r2SCAN gives monoclinic Rb₄AmO₄ (C2/m) a Rb 4p electron count per atom (filled states) of 5.9, a DOS-weighted average of E − EF over occupied Rb 4p states of -12.26 eV, an Am 6d electron count per atom (filled states) of 1.4, a DOS-weighted average of E − EF over occupied Am 6d states of -3.28 eV, an Am 5f electron count per atom (filled states) of 5.9 and a DOS-weighted average of E − EF over occupied Am 5f states of -1.63 eV.